At the rev-vdW-DF2 level, Zn3SiS2F6 in P-3m1 shows a unit cell volume (12 atoms) of 193.4 Å³ and a volume per atom of 16.11 Å³.
At the r²SCAN level, ZrSiC2 in R3m shows a volume of the conventional unit cell (hexagonal axes, Z = 3) of 160.2 Å³ and a volume per atom of 13.35 Å³.
At the r2SCAN+rVV10 level, V2Ru in I4/mmm shows a volume of the unit cell (6 atoms) of 78.54 Å³.
At the r²SCAN level, Ti3CoC4 in Cmmm shows a cell volume (Z = 2) of 153.1 Å³.
According to PBE+D3(BJ), ReSSe in P-3m1 has a unit cell volume of 107.0 Å³ and a number of atoms in the cell of 6.
At the r²SCAN level, Ba2Mg12Si7 in P-6 shows a unit-cell volume (21 atoms) of 459.5 Å³ and a volume per atom of 21.88 Å³.
At the PBEsol level, KHI2 in I4/mcm shows a volume of the unit cell of 537.6 Å³ and a number of atoms in the cell of 16.
According to r²SCAN, La8CoRhPd2 in P2/m has a unit cell volume (12 atoms) of 378.1 Å³ and a volume per atom of 31.51 Å³.
According to PET-OMat-S (machine-learned potential), CrPd2Ag in P4/mmm has a cell volume of 62.54 Å³ and a number of formula units Z of 1.
At the r²SCAN level, La2CoNiO5 in P-1 shows a unit-cell volume of 229.3 Å³ and a number of atoms in the cell of 18.
At the MACE-MPA-0 (machine-learned potential) level, K2PdH4 in I4/mmm shows a conventional cell volume (14 atoms) of 250.8 Å³.
According to HSE06, Pb3MgSnTe5 in R3m has a cell volume (hexagonal axes, Z = 3) of 972.0 Å³.
At the r²SCAN level, Ni2ThSe4 in I41/a shows a unit cell volume (28 atoms) of 602.3 Å³.
At the HSE06 level, NbTiN in P4/nmm shows a unit cell volume of 76.83 Å³, a number of formula units Z of 2 and a volume per atom of 12.81 Å³.
According to r²SCAN, NaCl in P63/mmc has a cell volume (4 atoms) of 107.6 Å³.
At the r2SCAN+D3(BJ) level, ZrH2S2 in C2/m (remark: doubtful) shows a unit cell volume (Z = 2) of 193.9 Å³.
At the SevenNet-0+D3(BJ) (machine-learned potential) level, Cd3Zn5S6Te2 in P3m1 shows a volume of the conventional unit cell of 378.2 Å³, a number of formula units Z of 1 and a volume per atom of 23.64 Å³.
According to PBE, rock-salt CsBr in Fm-3m has a volume of the unit cell (8 atoms) of 403.0 Å³.
According to r2SCAN+rVV10, K2NaSbCl6 in P21/c has a volume of the unit cell of 550.8 Å³ and a number of atoms in the cell of 20.
At the MACE-MPA-0 (machine-learned potential) level, CoNiSn4 in P4/mmm shows a unit-cell volume of 121.3 Å³ and a number of formula units Z of 1.
At the r2SCAN+SOC level, ScPt2Ag in P4/mmm shows a unit-cell volume of 67.07 Å³ and a number of atoms in the cell of 4.
According to PBEsol, In4Ga2AsSb5 in P3m1 has a unit cell volume (12 atoms) of 377.8 Å³ and a volume per atom of 31.48 Å³.
At the SevenNet-0+D3(BJ) (machine-learned potential) level, tetragonal perovskite SrZrO3 shows a unit cell volume of 282.4 Å³ and a number of formula units Z of 4.
According to r²SCAN, BaWS4 in I41/amd has a volume of the conventional unit cell (24 atoms) of 777.4 Å³.